SrPr2Al2O7 (space group I4/mmm, tetragonal) | r2SCAN | conventional cell volume 284.6 Å³ | number of atoms in the cell 24
Ag23InBAs7S32 (space group P1, triclinic) | r2SCANh | conventional cell volume 1427 Å³ | number of formula units Z 1
NiPd5GeSi2 (space group Amm2, orthorhombic) | MACE-MPA-0 (machine-learned potential) | conventional cell volume 257.4 Å³ | number of formula units Z 2
MgSnBi2 (space group R3m) | PBE | conventional cell volume (hexagonal axes) 460.7 Å³ | number of atoms in the cell 12
NbZrTa2Ge2 (space group I4mm, tetragonal) | PBEsol | conventional cell volume (Z = 2) 210.9 Å³
Ni2Ge2STe3 (space group R3m, rhombohedral) | r2SCAN | conventional cell volume (hexagonal axes, 24 atoms) 548.4 Å³
LaV3SiBi (space group Amm2, orthorhombic) | r2SCAN | conventional cell volume 739.4 Å³ | number of atoms in the cell 36 | volume per atom 20.54 Å³
Mg2Cu3O5 (space group Imm2, orthorhombic) | optB88-vdW | conventional cell volume (Z = 2) 238.2 Å³
HfTiC (space group R3m, rhombohedral) | PET-OMAD-S (machine-learned potential) | conventional cell volume (hexagonal axes, 9 atoms) 130.8 Å³
Ti2FeCoSi (space group Cm) | r2SCAN | conventional cell volume (Z = 8) 524.8 Å³ | volume per atom 13.12 Å³
Cd3SnO (space group Pm-3m, cubic) | SevenNet-0 (machine-learned potential) | conventional cell volume (Z = 1) 105.2 Å³
Ag5Li4 (space group I4/mmm, tetragonal) | PET-OMat-S (machine-learned potential) | conventional cell volume (18 atoms) 322.7 Å³
CuGa2S3Br (space group Cm, monoclinic) | PBEsol+U | conventional cell volume (Z = 2) 295.7 Å³
K2Rh2Se3S (space group Cm, monoclinic) | PBEsol | conventional cell volume 349.4 Å³ | number of formula units Z 2
Be2Ge5N8 (space group P21/m, monoclinic) | r2SCAN | conventional cell volume 314.4 Å³ | number of formula units Z 2 | volume per atom 10.48 Å³
Sr2PbNbO6 (space group P21/c, monoclinic) | r2SCAN | conventional cell volume (20 atoms) 290.2 Å³ | volume per atom 14.51 Å³